## a-ZrO2, Ce_Zr
HSE06 results
remark: this method missed its lab check; a learned potential made the glass; only 2 of 6 sites gave a value
standard deviation over sites of the vertical charge transition level above the VBM, charge +1 to 0: 0.22 eV

## amorphous HfAl2O5, Ni on Al's site
HSE06 results
remark: this method missed its lab check; a learned potential made the glass; often inside a band
standard deviation over sites of the vertical charge transition level above the VBM, charge -1 to -2: 0.33 eV

## a-Ta2O5, Yb_Ta
HSE06 results
remark: this method missed its lab check; a learned potential made the glass; only 2 of 6 sites gave a value
standard deviation over sites of the vertical charge transition level above the VBM, charge -2 to -3: 0.12 eV